First-principles data

compound  symmetry  functional  volume of the conventional unit cell [Å³]  number of atoms in the cell
L10 CoPt  P4/mmm  MACE-MPA-0 (machine-learned potential)  27.05  2